Calculated properties

| Formula | Symmetry | Case | Functional | Isomer shift against CaSnO3 or SnO2 (Sn) [mm/s] | Quadrupole splitting (Sn) [mm/s] | Field gradient Vzz (Sn) [×10²¹ V/m²] | Field gradient's asymmetry (Sn) |
|---|---|---|---|---|---|---|---|
| BaAg2Sn | R-3m | 119Sn Mössbauer spectrum | r²SCAN | 1.77 | 0.48 | -5.81 | 0.00 |
| KNa2Sn2Cl7 | Imm2 | 119Sn Mössbauer spectrum | r2SCAN+rVV10 | 4.05 | 0.67 | -8.14 | 0.02 |
| mercury tin fluoride (Hg<sub>2</sub>SnF<sub>8</sub>) | C2/m | 119Sn Mössbauer spectrum | r²SCAN | -0.29 | 0.27 | -3.22 | 0.06 |
| niobium gold tin carbide (Nb<sub>4</sub>AuSnC<sub>2</sub>) | P-6m2 | 119Sn Mössbauer spectrum | r²SCAN | 2.00 | 2.26 | -27.2 | 0.00 |